Computed values

crystal & space group & functional & result \\
\hline
NaTlHg$_{2}$Cl$_{8}$ & P-1, triclinic & r²SCAN+rVV10 & electrons per atom (filled shells, Tl 6s) 1.1; band centre from the valence band top (filled shells, Tl 6s) -5.86 eV; electrons per atom (filled shells, Tl 6p) 1.3; electrons per atom (filled shells, Hg 5d) 9.9; band centre from the valence band top (filled shells, Hg 5d) -5.28 eV; electrons per atom (filled shells, Cl 3p) 5.5 \\
Cr$_{2}$Ti$_{5}$O$_{13}$ & P-1, triclinic & r²SCAN+U & electrons per atom (filled shells, Cr 3d) 4.1; band centre from the valence band top (filled shells, Cr 3d) -2.52 eV; electrons per atom (filled shells, Ti 3d) 1.8; band centre from the valence band top (filled shells, Ti 3d) -4.46 eV; electrons per atom (filled shells, O 2p) 4.9; band centre from the valence band top (filled shells, O 2p) -3.69 eV \\
BiMn6O8(PO4) & F-43m & r²SCAN+U & electrons per atom (filled shells, Bi 6s) 1.8; band centre from the Fermi level (filled shells, Bi 6s) -8.85 eV; electrons per atom (filled shells, Bi 6p) 1.2; band centre from the Fermi level (filled shells, Bi 6p) -5.09 eV; electrons per atom (filled shells, Mn 3d) 5.0; band centre from the Fermi level (filled shells, Mn 3d) -4.27 eV \\
CeFeRhSi$_{2}$ & I-4m2, tetragonal & DFT-r2SCAN & electrons per atom (filled shells, Rh 4d) 8.3; band centre from the Fermi level (filled shells, Rh 4d) -3.38 eV; electrons per atom (filled shells, Si 3p) 2.8; band centre from the Fermi level (filled shells, Si 3p) -3.40 eV \\
KInCl$_{2}$ & P4/mmm, tetragonal & r²SCAN+rVV10 & electrons per atom (filled shells, K 3p) 6.0; band centre from the valence band top (filled shells, K 3p) -13.81 eV; electrons per atom (filled shells, In 5s) 1.9; band centre from the valence band top (filled shells, In 5s) -3.08 eV; electrons per atom (filled shells, In 5p) 0.8; electrons per atom (filled shells, Cl 3p) 5.6 \\
CuRhTeO$_{6}$ & C2/c, monoclinic & r²SCAN+U & electrons per atom (filled shells, Cu 3d) 9.2; band centre from the Fermi level (filled shells, Cu 3d) -3.97 eV; electrons per atom (filled shells, Rh 4d) 7.0; band centre from the Fermi level (filled shells, Rh 4d) -3.15 eV; electrons per atom (filled shells, Te 5s) 0.8; band centre from the Fermi level (filled shells, Te 5s) -10.22 eV \\
BaCaLaSbO$_{6}$ & P-1, triclinic & DFT-r2SCAN & electrons per atom (filled shells, Ba 5p) 5.9; band centre from the valence band top (filled shells, Ba 5p) -10.28 eV; electrons per atom (filled shells, La 5d) 1.3; band centre from the valence band top (filled shells, La 5d) -2.19 eV; electrons per atom (filled shells, La 4f) 0.3; band centre from the valence band top (filled shells, La 4f) -1.17 eV \\
La2Pt6Sb & C2/m & DFT-r2SCAN & electrons per atom (filled shells, La 5d) 2.1; band centre from the Fermi level (filled shells, La 5d) -3.44 eV; electrons per atom (filled shells, La 4f) 0.2; band centre from the Fermi level (filled shells, La 4f) -2.62 eV; electrons per atom (filled shells, Pt 5d) 9.0; band centre from the Fermi level (filled shells, Pt 5d) -3.41 eV \\
C$_{22}$H$_{28}$I$_{2}$N$_{4}$O$_{2}$PtS$_{2}$ & P-1, triclinic & r²SCAN+rVV10 & electrons per atom (filled shells, I 5p) 5.4; band centre from the valence band top (filled shells, I 5p) -1.16 eV \\
SnIrTe & P2$_{1}$/c, monoclinic & DFT-r2SCAN & electrons per atom (filled shells, Te 5s) 1.8; band centre from the valence band top (filled shells, Te 5s) -11.93 eV; electrons per atom (filled shells, Te 5p) 4.1; band centre from the valence band top (filled shells, Te 5p) -3.71 eV \\
Ti$_{6}$Zn$_{5}$Sn & Cmmm, orthorhombic & DFT-r2SCAN & electrons per atom (filled shells, Sn 5p) 3.5; band centre from the Fermi level (filled shells, Sn 5p) -3.39 eV \\
La2AlSn2 & C2/m & DFT-r2SCAN & electrons per atom (filled shells, La 5d) 2.2; band centre from the Fermi level (filled shells, La 5d) -1.77 eV; electrons per atom (filled shells, La 4f) 0.1; band centre from the Fermi level (filled shells, La 4f) -1.37 eV; electrons per atom (filled shells, Al 3p) 2.1; band centre from the Fermi level (filled shells, Al 3p) -2.85 eV \\